| formula | space group | case | method | mean surface energy [J/m²] | mean tensile surface stress averaged over directions [N/m] |
|---|---|---|---|---|---|
| orthorhombic YGe2 | #65 | (110) face, Ge termination above Ge and Ge | r²SCAN | 1.06 | 0.8 |
| tetragonal Ta5B2P | #140 | (001) face, P termination above 2 Ta and, on the other side, 2 Ta termination above TaB2 | r²SCAN | 2.64 | 2.9 |